Formula  Symmetry  Functional  Result
LaMgGa2  Pnma  r2SCAN meta-GGA  bulk resistivity times mean free path along the axis where the product is largest 40.5 ×10⁻¹⁶ Ω m²
Zr₂AuB₂  Cmmm  r2SCAN meta-GGA  bulk resistivity times mean free path along the axis where the product is largest 14.3 ×10⁻¹⁶ Ω m²
CaY3Si8  P-4m2  r2SCAN meta-GGA  bulk resistivity times mean free path along the axis where the product is largest 27.9 ×10⁻¹⁶ Ω m²
GaHf₄S₈  R-3m  r2SCAN meta-GGA  bulk resistivity times mean free path along the axis where the product is largest 882 ×10⁻¹⁶ Ω m²
Sc3Ni3Zn  Cmcm  r2SCAN meta-GGA  bulk resistivity times mean free path along the axis where the product is largest 32.0 ×10⁻¹⁶ Ω m²
UOs3B2  P6/mmm  r2SCAN meta-GGA  bulk resistivity times mean free path along the axis where the product is largest 21.7 ×10⁻¹⁶ Ω m²
Y4Rh3Au  P4/mmm  r2SCAN meta-GGA  bulk resistivity times mean free path along the axis where the product is largest 15.7 ×10⁻¹⁶ Ω m²
Pd₆PtAg₂  C2/m  r2SCAN meta-GGA  bulk resistivity times mean free path along the axis where the product is largest 11.9 ×10⁻¹⁶ Ω m²; transport spin polarization Pt 20 %